* CuTaTe3 [Pnma]: r2SCAN+rVV10 shortest Cu–Te distance 2.50 Å, shortest Ta–Te distance 2.65 Å
* rhombohedral Ag2Br6Mo [No. 148]: HSE12 net magnetic moment μ 0.2 μB per atom
* TlV2Cl6 [C2/m]: r2SCAN+U+rVV10 Fermi-level DOS projected onto Tl 6s orbitals (per eV per Tl atom) 0.014, Fermi-level DOS projected onto Tl 6p orbitals (per eV per Tl atom) 0.036, Fermi-level DOS projected onto V 3d orbitals (per eV per V atom) 1.37, Fermi-level DOS projected onto Cl 3p orbitals (per eV per Cl atom) 0.084
* Sr5Si2N6 [C2/m]: r²SCAN G-modulus 36.1 GPa, Young's modulus of elasticity 94.9 GPa, Poisson's ratio 0.32, calculated density 4.47 g/cm³, bulk modulus 84.0 GPa, elastic anisotropy index Aᵁ 1.2
* tetragonal Ni9SnTi2 [No. 123]: r²SCAN D(EF) 0.16 per eV per atom
* tetragonal ordered Mg0.5Zn0.5Pt3 [No. 123]: r²SCAN λ at the reflectance dip 610 nm, dip reflectance 62 %
* monoclinic Ca2GaO6Sb [No. 14]: r²SCAN u_rms(Sb) along a at 298 K 0.052 Å, root-mean-square displacement of antimony atoms along b at 298 K 0.051 Å, √⟨u_c²⟩ of Sb at 298 K 0.051 Å, u_rms(O) along a at 298 K 0.076 Å, root-mean-square displacement of oxygen atoms along b at 298 K 0.078 Å, √⟨u_c²⟩ of O at 298 K 0.077 Å
* orthorhombic BaGe6Ru3 [No. 63]: r²SCAN calculated Eg 0.0 eV